DFT results

Ag2PbO2 (space group C2/c), holes / r2SCAN + SOC / peak relaxation-time-normalized power factor at 300 K: 17 ×10¹⁰ W/(m K² s) / peak relaxation-time-normalized power factor at 600 K: 30 ×10¹⁰ W/(m K² s) / peak relaxation-time-normalized power factor at 900 K: 39 ×10¹⁰ W/(m K² s)
LaP₃Si (space group P2₁/c), electrons / HSE06 + SOC / largest ratio of power factor to scattering time at 300 K with a thermopower of at least 100 μV/K in magnitude: 3.3 ×10¹⁰ W/(m K² s)
ZrF4 (space group P21/c), holes / HSE06 + SOC (remark: The holes are so heavy that they may hop rather than move in bands, which the calculation assumes) / peak relaxation-time-normalized power factor at 300 K: 12 ×10¹⁰ W/(m K² s) / peak relaxation-time-normalized power factor at 600 K: 11 ×10¹⁰ W/(m K² s) / peak relaxation-time-normalized power factor at 900 K: 11 ×10¹⁰ W/(m K² s)
CSi₇ (space group P-43m), holes / r2SCAN + SOC (remark: The undoped crystal's own electrons and holes change the coefficient by 10 μV/K or more up to 10²⁰ per cm³ at 300 K, up to 10²⁰ at 600 K and up to 10²⁰ at 900 K, and the second set's often at heavier doping and lower temperature too. Those values hang on the overlap, and on giving electrons and holes the same relaxation time. r2SCAN can close a real gap. HSE06 gives these bands a gap of 0.20 eV) / largest ratio of power factor to scattering time at 600 K with a thermopower of at least 100 μV/K in magnitude: 33 ×10¹⁰ W/(m K² s)
CdMg₂S₅Zn₂ (space group I-4m2), electrons / HSE06 + SOC / peak relaxation-time-normalized power factor at 300 K: 1.9 ×10¹⁰ W/(m K² s) / peak relaxation-time-normalized power factor at 600 K: 5.3 ×10¹⁰ W/(m K² s) / peak relaxation-time-normalized power factor at 900 K: 9.0 ×10¹⁰ W/(m K² s)
BaO₆PtTe (space group P312), holes / r2SCAN + SOC (remark: The holes are so heavy that they may hop rather than move in bands, which the calculation assumes) / peak relaxation-time-normalized power factor at 300 K: 8.2 ×10¹⁰ W/(m K² s) / peak relaxation-time-normalized power factor at 600 K: 11 ×10¹⁰ W/(m K² s) / peak relaxation-time-normalized power factor at 900 K: 10 ×10¹⁰ W/(m K² s)
InO₄Ta (space group Cmmm), electrons / HSE06 + SOC / largest ratio of power factor to scattering time at 600 K with a thermopower of at least 100 μV/K in magnitude: 12 ×10¹⁰ W/(m K² s)
As2TeSe2 (space group R-3m), electrons / HSE06 + SOC / largest ratio of power factor to scattering time at 300 K with a thermopower of at least 100 μV/K in magnitude: 7.3 ×10¹⁰ W/(m K² s) / largest ratio of power factor to scattering time at 600 K with a thermopower of at least 100 μV/K in magnitude: 44 ×10¹⁰ W/(m K² s)
BaCuSTe₂Y (space group Cmcm), holes / r2SCAN + SOC (remark: The undoped crystal's own electrons and holes change the coefficient by 10 μV/K or more up to 10¹⁹ per cm³ at 900 K, and the second set's often at heavier doping and lower temperature too. Those values hang on the gap, and on giving electrons and holes the same relaxation time. r2SCAN usually makes a gap too narrow. HSE06 gives these bands a gap of 1.06 eV) / peak relaxation-time-normalized power factor at 300 K: 4.9 ×10¹⁰ W/(m K² s) / peak relaxation-time-normalized power factor at 600 K: 15 ×10¹⁰ W/(m K² s) / peak relaxation-time-normalized power factor at 900 K: 27 ×10¹⁰ W/(m K² s)
Ba₂S₆TiZr (space group R-3m), electrons / HSE06 + SOC / largest ratio of power factor to scattering time at 300 K with a thermopower of at least 100 μV/K in magnitude: 2.1 ×10¹⁰ W/(m K² s) / largest ratio of power factor to scattering time at 600 K with a thermopower of at least 100 μV/K in magnitude: 6.2 ×10¹⁰ W/(m K² s) / largest ratio of power factor to scattering time at 900 K with a thermopower of at least 100 μV/K in magnitude: 19 ×10¹⁰ W/(m K² s)
AgCd₂InS₄ (space group I-42m), electrons / HSE06 + SOC / peak relaxation-time-normalized power factor at 300 K: 1.6 ×10¹⁰ W/(m K² s) / peak relaxation-time-normalized power factor at 600 K: 4.5 ×10¹⁰ W/(m K² s) / peak relaxation-time-normalized power factor at 900 K: 8.1 ×10¹⁰ W/(m K² s)
AsCuMg (space group P4/nmm), electrons / HSE06 + SOC / peak relaxation-time-normalized power factor at 300 K: 6.2 ×10¹⁰ W/(m K² s) / peak relaxation-time-normalized power factor at 600 K: 20 ×10¹⁰ W/(m K² s) / peak relaxation-time-normalized power factor at 900 K: 45 ×10¹⁰ W/(m K² s)
InRbTe₂ (space group I4/mcm), electrons / HSE06 + SOC / largest ratio of power factor to scattering time at 300 K with a thermopower of at least 100 μV/K in magnitude: 3.3 ×10¹⁰ W/(m K² s) / largest ratio of power factor to scattering time at 600 K with a thermopower of at least 100 μV/K in magnitude: 24 ×10¹⁰ W/(m K² s)
CaLa₂O₄ (space group Pnma), electrons / r2SCAN + SOC / peak relaxation-time-normalized power factor at 600 K: 12 ×10¹⁰ W/(m K² s) / peak relaxation-time-normalized power factor at 900 K: 17 ×10¹⁰ W/(m K² s)
Ag₂S₄SbY (space group P2/m), holes / r2SCAN + SOC (remark: The undoped crystal's own electrons and holes change the coefficient by 10 μV/K or more up to 10¹⁸ per cm³ at 600 K and up to 10¹⁹ at 900 K, and the second set's often at heavier doping and lower temperature too. Those values hang on the gap, and on giving electrons and holes the same relaxation time. r2SCAN usually makes a gap too narrow. HSE06 gives these bands a gap of 0.79 eV) / peak relaxation-time-normalized power factor at 300 K: 22 ×10¹⁰ W/(m K² s) / peak relaxation-time-normalized power factor at 600 K: 59 ×10¹⁰ W/(m K² s) / peak relaxation-time-normalized power factor at 900 K: 89 ×10¹⁰ W/(m K² s)
S₃Sb₂ (space group P2₁/c), holes / HSE06 + SOC / peak relaxation-time-normalized power factor at 300 K: 13 ×10¹⁰ W/(m K² s) / peak relaxation-time-normalized power factor at 900 K: 30 ×10¹⁰ W/(m K² s)
Ca4BiSbO (space group I4mm), holes / HSE06 + SOC / largest ratio of power factor to scattering time at 300 K with a thermopower of at least 100 μV/K in magnitude: 4.0 ×10¹⁰ W/(m K² s)
MgSiSr (space group Pnma), holes / r2SCAN + SOC (remark: The undoped crystal's own electrons and holes change the coefficient by 10 μV/K or more up to 10¹⁸ per cm³ at 300 K, up to 10¹⁹ at 600 K and up to 10²⁰ at 900 K, and the second set's often at heavier doping and lower temperature too. Those values, of which some even have their sign reversed, hang on the gap, and on giving electrons and holes the same relaxation time. r2SCAN usually makes a gap too narrow. HSE06 gives these bands a gap of 0.35 eV) / largest ratio of power factor to scattering time at 300 K with a thermopower of at least 100 μV/K in magnitude: 7.0 ×10¹⁰ W/(m K² s)
RbNaO (space group P4/nmm), electrons / r2SCAN + SOC / peak relaxation-time-normalized power factor at 300 K: 2.4 ×10¹⁰ W/(m K² s) / peak relaxation-time-normalized power factor at 600 K: 6.7 ×10¹⁰ W/(m K² s) / peak relaxation-time-normalized power factor at 900 K: 12 ×10¹⁰ W/(m K² s)
BiSr₂ (space group I4/mmm), holes / HSE06 + SOC / peak relaxation-time-normalized power factor at 300 K: 4.0 ×10¹⁰ W/(m K² s) / peak relaxation-time-normalized power factor at 600 K: 5.0 ×10¹⁰ W/(m K² s) / peak relaxation-time-normalized power factor at 900 K: 4.7 ×10¹⁰ W/(m K² s)
ordered InTe₀.₅S₂.₅ (space group P1), holes / r2SCAN + SOC / peak relaxation-time-normalized power factor at 300 K: 17 ×10¹⁰ W/(m K² s) / peak relaxation-time-normalized power factor at 600 K: 23 ×10¹⁰ W/(m K² s) / peak relaxation-time-normalized power factor at 900 K: 25 ×10¹⁰ W/(m K² s)
Mg₄SSe₂Te (space group P-4m2), electrons / HSE06 + SOC / largest ratio of power factor to scattering time at 900 K with a thermopower of at least 100 μV/K in magnitude: 11 ×10¹⁰ W/(m K² s)
CdO₃Pb (space group Pnma), electrons / r2SCAN + SOC (remark: The undoped crystal's own electrons and holes change the coefficient by 10 μV/K or more up to 10¹⁸ per cm³ at 300 K, up to 10¹⁹ at 600 K and up to 10¹⁹ at 900 K, and the second set's often at heavier doping and lower temperature too. Those values hang on the gap, and on giving electrons and holes the same relaxation time. r2SCAN usually makes a gap too narrow) / peak relaxation-time-normalized power factor at 600 K: 3.5 ×10¹⁰ W/(m K² s) / peak relaxation-time-normalized power factor at 900 K: 6.2 ×10¹⁰ W/(m K² s)
NdN (space group Fm-3m), electrons / r2SCAN + SOC (remark: The undoped crystal's own electrons and holes change the coefficient by 10 μV/K or more up to 10¹⁸ per cm³ at 300 K, up to 10¹⁹ at 600 K and up to 10²⁰ at 900 K, and the second set's often at heavier doping and lower temperature too. Those values hang on the gap, and on giving electrons and holes the same relaxation time. r2SCAN usually makes a gap too narrow. In the DFT code and without spin-orbit coupling, HSE06 gives these bands a gap of 0.58 eV) / largest ratio of power factor to scattering time at 900 K with a thermopower of at least 100 μV/K in magnitude: 34 ×10¹⁰ W/(m K² s)